DFT results

Compound & Symmetry & Case & Method & Calculated band gap [eV] & observed \\
\hline
LiAg₂PS₄ & #82 & - & HSE06 hybrid DFT & 2.9 & - \\
(11-20) CsLaTe₂ surface & #166 & film 4.7 angstroms in thickness & HSE06 hybrid DFT & 3.1 & - \\
MgTaF₆ & #12 & - & HSE06 hybrid DFT & 2.3 & - \\
Ba4Ag3Au & Pmm2 & - & r2SCAN meta-GGA & 0.0 & - \\
CdSc₂S₄ & #227 & - & HSE06 hybrid DFT & 2.0 & band gap 2.3 eV (spinel) \\
C₁₀H₁₁NO₂ & #4 & - & HSE06 hybrid DFT & 4.5 & - \\
Ge5Te4S & Imm2 & - & HSE06 hybrid DFT & 0.6 & - \\
Cs₃YU₂Te₆ & #12 & - & HSE06 hybrid DFT & 1.1 & - \\